Calculations on orthorhombic intermetallic Mg2Pt3Au3 [Pmmm, no. 47] with r²SCAN (remark: metallic, and in good metals electrons carry most of the heat) yield a K/μ of 2.62, a longitudinal wave speed cL of 3.98 km/s, a vt of 2.00 km/s, an average sound speed v_avg of 2.25 km/s, a θ_Debye of 265 K and a theoretical minimum κL of 0.70 W m⁻¹ K⁻¹.
With r²SCAN, we obtain for cubic intermetallic ScNiZn3 [Pm-3m, no. 221] (remark: metallic, and in good metals electrons carry most of the heat) a K/μ of 1.95, a longitudinal wave speed cL of 5.23 km/s, a vt of 2.88 km/s, an average sound speed v_avg of 3.21 km/s, a θ_Debye of 389 K and a theoretical minimum κL of 1.0 W m⁻¹ K⁻¹.